Computed values

With r2SCAN, we obtain for tetragonal Rb2MnI4 (space group I4/mmm) a unit cell volume of 607.9 Å³ and a number of atoms in the cell of 14. Calculations on MnRhAgSn (space group F-43m) with r2SCAN yield a unit cell volume (Z = 4) of 265.0 Å³. Calculations on trigonal Ag2Al7 (space group P-31m) with EAM (force field) yield a unit cell volume of 149.9 Å³, a number of atoms in the cell of 9 and a volume per atom of 16.66 Å³. With r2SCAN, we obtain for monoclinic RbHf3TiN5 (space group P21/m) a unit cell volume of 257.2 Å³, a number of atoms in the cell of 20 and a volume per atom of 12.86 Å³. With r2SCAN, we obtain for rhombohedral ZnIn2GeO6 (space group R3) a unit cell volume (hexagonal axes) of 333.9 Å³ and a number of formula units Z of 3. With MACE-MPA-0 (machine-learned potential), we obtain for tetragonal Pd2AgSb (space group P4/mmm) a unit cell volume (4 atoms) of 70.49 Å³. Calculations on monoclinic Ba3FeW2O12 (space group C2/c) with r2SCAN+U yield a unit cell volume (72 atoms) of 1184 Å³. Calculations on Ba15CuHf16O48 (space group I4mm) with r2SCAN0 yield a unit cell volume of 2310 Å³ and a number of atoms in the cell of 160. With PET-OMat-S+D3(BJ) (machine-learned potential), we obtain for trigonal ordered Hf0.5Zr0.5S2 (space group P-3m1) a unit cell volume (6 atoms) of 129.9 Å³. Calculations on θ-Al2Cu (space group I4/mcm) with PBEsol yield a unit cell volume (12 atoms) of 173.7 Å³. Calculations on monoclinic SrCd2P2 (space group C2/m) with PET-MAD-S 1.6 (machine-learned potential) yield a unit cell volume (Z = 2) of 239.8 Å³ and a volume per atom of 23.98 Å³. Calculations on orthorhombic Ca2FeNbO6 (space group Amm2) with PET-OMat-S (machine-learned potential) yield a unit cell volume of 256.4 Å³ and a number of atoms in the cell of 20. With r2SCAN+rVV10, we obtain for monoclinic Cr4Sb2P3 (space group P21) a unit cell volume (Z = 2) of 320.2 Å³. Calculations on alpha-Al2O3 (space group R-3c) with PBEsol yield a unit cell volume (hexagonal axes) of 257.8 Å³, a number of formula units Z of 6 and a volume per atom of 8.593 Å³. Calculations on cubic potassium fluorosilicate with SCAN yield a unit cell volume of 513.4 Å³ and a number of formula units Z of 4. With r2SCAN, we obtain for trigonal Mo2Au2CO2 (space group P-3m1) a unit cell volume (28 atoms) of 363.7 Å³ and a volume per atom of 12.99 Å³. Calculations on Sr2TiRuO6 (space group P4/mmm) with PBE yield a unit cell volume (Z = 1) of 122.4 Å³. Calculations on orthorhombic ScWB4 (space group Immm) with r2SCAN yield a unit cell volume (12 atoms) of 108.6 Å³. Calculations on KLaZr2O6 (space group P4/mmm) with PBEsol yield a unit cell volume of 139.0 Å³, a number of atoms in the cell of 10 and a volume per atom of 13.90 Å³. With PBE+D3(BJ), we obtain for monoclinic Ga2SbBr (space group Cm) a unit cell volume of 682.2 Å³, a number of atoms in the cell of 24 and a volume per atom of 28.43 Å³. With MACE-MPA-0 (machine-learned potential), we obtain for tetragonal Zn4ZrBi2As2 (space group P4/mmm) a unit cell volume of 211.7 Å³ and a number of atoms in the cell of 9. Calculations on hexagonal HfCuIn (space group P63/mmc) with MACE-MPA-0 (machine-learned potential) yield a unit cell volume of 109.6 Å³, a number of atoms in the cell of 6 and a volume per atom of 18.26 Å³. Calculations on monoclinic potassium magnesium phosphate (space group P21/c) with r2SCAN yield a unit cell volume of 826.0 Å³ and a number of atoms in the cell of 56. Calculations on W2CoNi2Si4 (space group P3m1) with PET-OMat-S (machine-learned potential) yield a unit cell volume of 127.5 Å³ and a number of atoms in the cell of 9. Calculations on Sc2CF2 (space group P-3m1) with PBEsol yield a unit cell volume of 64.04 Å³ and a number of formula units Z of 1. With GAM, we obtain for monoclinic Ca2Y4HfTiP8 (space group C2/m) a unit cell volume of 677.9 Å³, a number of formula units Z of 2 and a volume per atom of 21.19 Å³. Calculations on orthorhombic RbBiCdTe3 (space group Cmcm) with r2SCAN+rVV10 yield a unit cell volume (Z = 4) of 856.1 Å³ and a volume per atom of 35.67 Å³. Calculations on GdY2H4 (space group P3m1) with r2SCAN yield a unit cell volume (7 atoms) of 107.6 Å³. With r2SCAN, we obtain for Au4Li3 (space group Immm) a unit cell volume (14 atoms) of 217.5 Å³ and a volume per atom of 15.54 Å³. With r2SCAN, we obtain for V2CAs (space group P63/mmc) a unit cell volume of 94.24 Å³ and a number of formula units Z of 2. With r2SCAN+rVV10, we obtain for hexagonal CuNb3Se6 (space group P6322) a unit cell volume (Z = 2) of 400.2 Å³ and a volume per atom of 20.01 Å³. With PBE+D3(BJ), we obtain for trigonal NbWS3Te (space group P3m1) a unit cell volume (Z = 1) of 116.8 Å³ and a volume per atom of 19.47 Å³.